- intermetallic Hf2TaIr in P4/mmm, no. 123: SevenNet-l3i5 (machine-learned potential) (remark: doubtful: it relaxed to a cell whose proportions differ from the given one's by over 8%) unit-cell volume (Z = 1) 76.09 Å³
- indium rhodium fluoride (InRhF6) in R-3, no. 148: r²SCAN+rVV10 unit-cell volume (hexagonal axes, 24 atoms) 303.1 Å³
- barium strontium oxide (BaSr4O5) in C2/m, no. 12: PET-OMAD-S (machine-learned potential) unit-cell volume (20 atoms) 352.4 Å³, volume per atom 17.62 Å³
- indium scandium aluminum oxide (In2ScAlO6) in P-6m2, no. 187: DFT (PBE) unit-cell volume (Z = 1) 123.3 Å³
- ScWB4 in Immm: r2SCAN meta-GGA unit-cell volume (Z = 2) 108.7 Å³, volume per atom 9.060 Å³
- intermetallic RuFe2Co2Ni in I4mm, no. 107: DFT (PBEsol) unit-cell volume 265.5 Å³, number of atoms in the cell 24, volume per atom 11.06 Å³
- α-titanium in P63/mmc, no. 194: vdW-DF-C09 unit-cell volume (2 atoms) 33.54 Å³
- cesium silver platinum telluride (Cs3AgPt2Te4) in Immm, no. 71: r2SCAN meta-GGA unit-cell volume 698.2 Å³, number of atoms in the cell 20, volume per atom 34.91 Å³
- cesium vanadium bromide (Cs3V2Br9) in P63/mmc, no. 194: r²SCAN+U+rVV10 unit-cell volume (Z = 2) 912.2 Å³
- MgSnBr6 in R-3: DFT (PBEsol) unit-cell volume (hexagonal axes, 24 atoms) 673.1 Å³
- hafnium chromium nitride (HfCr2N3) in I4/mmm, no. 139: DFT (PBEsol) unit-cell volume 117.1 Å³, number of formula units Z 2
- AgCrS2 (silver chromium disulfide) in R3m, no. 160: MACE-MPA-0 (machine-learned potential) unit-cell volume (hexagonal axes) 225.2 Å³, number of atoms in the cell 12
- InGa4P2As3 in Imm2, no. 44: r2SCAN meta-GGA unit-cell volume 454.5 Å³, number of atoms in the cell 20
- CsCdI2Br in Pmm2, no. 25: PBE+SOC unit-cell volume (5 atoms) 202.4 Å³
- intermetallic YMo5 in P4/mmm, no. 123: TPSS unit-cell volume (Z = 1) 103.9 Å³
- alpha-sodium antimony disulfide: r²SCAN+rVV10 unit-cell volume (Z = 4) 378.2 Å³
- SrCu2As4 in I4/mmm: HSEsol unit-cell volume 302.0 Å³, number of atoms in the cell 14, volume per atom 21.57 Å³
- intermetallic Mn2Ni in I4/mmm, no. 139: PET-OMat-S (machine-learned potential) (remark: not the ground state) unit-cell volume (6 atoms) 67.91 Å³, volume per atom 11.32 Å³
- PdPt2Cu3Ag12Au18 in P-3m1: r2SCAN meta-GGA unit-cell volume 602.6 Å³, number of formula units Z 1
- intermetallic HfTaIr in P4/nmm, no. 129: DFT (PBE) unit-cell volume (6 atoms) 112.9 Å³, volume per atom 18.81 Å³
- GeN2S2O8F6 in P21/c: rev-vdW-DF2 unit-cell volume 501.2 Å³, number of atoms in the cell 38
- CsCl-type LaHg in Pm-3m, no. 221: DFT (PBE) unit-cell volume 60.07 Å³, number of formula units Z 1
- CsICl2 (cesium dichloroiodide) in R-3m, no. 166: r2SCAN meta-GGA unit-cell volume (hexagonal axes, Z = 3) 435.1 Å³, volume per atom 36.26 Å³
- strontium aluminum hafnium oxide (SrAl2HfO6) in P4/mmm, no. 123: SevenNet-l3i5 (machine-learned potential) unit-cell volume 102.0 Å³, number of atoms in the cell 10, volume per atom 10.20 Å³
- TiO(SO4) (titanyl sulfate) in Pnma, no. 62: HSE06 hybrid DFT unit-cell volume 347.8 Å³, number of formula units Z 4
- Al4BAs5 in R3m, no. 160: PET-OMAD-S (machine-learned potential) unit-cell volume (hexagonal axes, Z = 3) 631.9 Å³
- IrAgPtNiAl4 in Amm2, no. 38: DFT (PBEsol) unit-cell volume (32 atoms) 442.0 Å³
- NbMo2SiN2 in P4mm, no. 99: PET-OMat-S (machine-learned potential) unit-cell volume (Z = 1) 74.34 Å³, volume per atom 12.39 Å³
- intermetallic Ag5In in P2/m, no. 10: PET-OMAD-S (machine-learned potential) unit-cell volume (6 atoms) 104.0 Å³, volume per atom 17.33 Å³
- GeSiO4 in C2: DFT (PBE) unit-cell volume (24 atoms) 387.6 Å³
- intermetallic RhRu6 in C2/m, no. 12: MACE-MPA-0 (machine-learned potential) unit-cell volume 196.8 Å³, number of atoms in the cell 14
- barium hafnium tin sulfide (BaHf2SnS6) in P21/m, no. 11: r²SCAN+rVV10 unit-cell volume 470.0 Å³, number of formula units Z 2, volume per atom 23.50 Å³